Calculated properties

At the HSE06 with spin–orbit coupling level, p-type carriers in beta-beryllium oxide shows a Seebeck coefficient at 300 K (doping 1e+18 per cm³) of 638 μV/K, a Seebeck coefficient at 300 K (doping 1e+19 per cm³) of 440 μV/K, a Seebeck coefficient at 300 K (doping 1e+20 per cm³) of 250 μV/K and a Seebeck coefficient at 300 K (doping 1e+21 per cm³) of 101 μV/K.
At the r²SCAN+rVV10 level, germanium ditelluride (GeTe2) (No. 122) shows a mean Bader charge (Ge) of 0.41 e and a mean Bader charge (Te) of -0.21 e.
According to r²SCAN+rVV10, Sr2LaGaO (P4/mmm) has a nearest neighbours (Sr–O) of 2.51 Å, a nearest neighbours (La–O) of 2.54 Å and a nearest neighbours (La–Ga) of 3.55 Å.
According to DFT (r2SCAN), Ca3Tl5 (Cmcm) has an elastic constant (C44) of 7.0 GPa, an elastic constant (C55) of 18.6 GPa and an elastic constant (C66) of 21.1 GPa.
According to PBEsol+DMFT, Hf3Mn3Ru4Ir2 (No. 123) has a largest lasting moment of a d shell in the paramagnet of 3.703 μB and a largest instantaneous moment of a d shell of 3.851 μB.
According to DFT (r2SCAN), La2Te3 (R-3c) has an electron effective mass of 0.98 electron masses.
At the r²SCAN+rVV10 with HSE06 band edges level, a Sb-site vacancy in Ga4GeSb2Te (No. 121) (remark: further charges may be stable) shows a zero phonon line (electron capture at charge +1) of 0.54 eV, a relaxation energy (electron capture at charge +1) of 0.29 eV, a mean phonon energy (electron capture at charge +1) of 9 meV, a lower bound on the Huang Rhys factor (electron capture at charge +1) of 31.2 and a classical barrier to nonradiative capture (electron capture at charge +1) of 0.05 eV.
At the DFT (r2SCAN) level, GaBP2 (No. 156) (under uniaxial strain of -1% in the [1-100] direction) shows a mean transverse strain of 0.159 %.